Simulation summary

compound; space group; method; result
CaGe₂Rh₂; P4/nmm; r²SCAN; "unscreened Drude plasma energy 4.04 eV; smallest principal Drude plasma energy ħω_p 2.35 eV; lowest volume plasmon energy E_p 14.98 eV; plasmonic FOM (−Re ε/Im ε) at 633 nm 0.76; absorptance averaged over the solar spectrum in the opaque limit 37 %; light transmittance τ_v of a 10 nm layer 37 %"
AsBi₂SbY₄; P2/m; r²SCAN+rVV10; "unscreened Drude plasma energy 2.09 eV; smallest principal Drude plasma energy ħω_p 1.99 eV; lowest volume plasmon energy E_p 15.27 eV; absorptance averaged over the solar spectrum in the opaque limit 60 %; light transmittance τ_v of a 10 nm layer 38 %; hyperbolic bandwidth 0.00 eV"
RhTa₂V; Ama2; r²SCAN; "unscreened Drude plasma energy 3.52 eV; lowest volume plasmon energy E_p 10.68 eV; plasmonic FOM (−Re ε/Im ε) at 633 nm 0.10; absorptance averaged over the solar spectrum in the opaque limit 34 %; light transmittance τ_v of a 10 nm layer 11 %; hyperbolic bandwidth 0.00 eV"
LaNiZn11; C2/m; r²SCAN; "unscreened Drude plasma energy 4.68 eV; smallest principal Drude plasma energy ħω_p 4.07 eV; lowest volume plasmon energy E_p 12.49 eV; plasmonic FOM (−Re ε/Im ε) at 633 nm 0.18; absorptance averaged over the solar spectrum in the opaque limit 32 %; light transmittance τ_v of a 10 nm layer 15 %"
InLaPdPt; R3m; r²SCAN; "unscreened Drude plasma energy 5.08 eV; smallest principal Drude plasma energy ħω_p 3.59 eV; lowest volume plasmon energy E_p 11.58 eV; plasmonic FOM (−Re ε/Im ε) at 633 nm 0.15; absorptance averaged over the solar spectrum in the opaque limit 40 %; light transmittance τ_v of a 10 nm layer 39 %"
BaPd; P6₃/mmc; r²SCAN; "unscreened Drude plasma energy 2.03 eV; smallest principal Drude plasma energy ħω_p 1.95 eV; lowest volume plasmon energy E_p 8.23 eV; absorptance averaged over the solar spectrum in the opaque limit 56 %; light transmittance τ_v of a 10 nm layer 45 %; hyperbolic bandwidth 0.00 eV"
LaZrTaIr2; I-4m2; r²SCAN; "unscreened Drude plasma energy 4.03 eV; smallest principal Drude plasma energy ħω_p 2.87 eV; lowest volume plasmon energy E_p 13.12 eV; absorptance averaged over the solar spectrum in the opaque limit 47 %; light transmittance τ_v of a 10 nm layer 24 %; hyperbolic bandwidth 0.00 eV"
CuP₂PdSr₂; P6̄m2; r²SCAN; "unscreened Drude plasma energy 3.67 eV; smallest principal Drude plasma energy ħω_p 0.10 eV; lowest volume plasmon energy E_p 13.86 eV; absorptance averaged over the solar spectrum in the opaque limit 58 %; light transmittance τ_v of a 10 nm layer 44 %; hyperbolic bandwidth 0.51 eV"
AuPt₉Sn₂; P4/mmm; r²SCAN; "unscreened Drude plasma energy 4.21 eV; smallest principal Drude plasma energy ħω_p 3.38 eV; lowest volume plasmon energy E_p 23.26 eV; plasmonic FOM (−Re ε/Im ε) at 633 nm 0.30; absorptance averaged over the solar spectrum in the opaque limit 37 %; light transmittance τ_v of a 10 nm layer 17 %"
Au₄BaMgZn₂; R3̄m; r²SCAN; "unscreened Drude plasma energy 5.18 eV; smallest principal Drude plasma energy ħω_p 3.10 eV; plasmonic FOM (−Re ε/Im ε) at 633 nm 1.2; absorptance averaged over the solar spectrum in the opaque limit 27 %; light transmittance τ_v of a 10 nm layer 35 %; hyperbolic bandwidth 0.00 eV"
BiSb; Pmma; r²SCAN+rVV10; "unscreened Drude plasma energy 2.47 eV; smallest principal Drude plasma energy ħω_p 1.60 eV; lowest volume plasmon energy E_p 14.62 eV; plasmonic FOM (−Re ε/Im ε) at 633 nm 0.30; absorptance averaged over the solar spectrum in the opaque limit 26 %; light transmittance τ_v of a 10 nm layer 10 %"
Ge₄Pd₃; R3̄m; r²SCAN; "unscreened Drude plasma energy 6.36 eV; smallest principal Drude plasma energy ħω_p 5.33 eV; lowest volume plasmon energy E_p 16.80 eV; plasmonic FOM (−Re ε/Im ε) at 633 nm 0.41; absorptance averaged over the solar spectrum in the opaque limit 32 %; light transmittance τ_v of a 10 nm layer 24 %"